Calculated properties

| Crystal | Symmetry | Functional | Remark | PbSiGe2–PbSiC2 mixing energy (Amm2 endmembers as reference) [meV/atom] |
|---|---|---|---|---|
| orthorhombic Pb2Si2GeC3 | No. 38 | PBEsol | doubtful: the cell and its end members may not have kept one structure | 52.12 |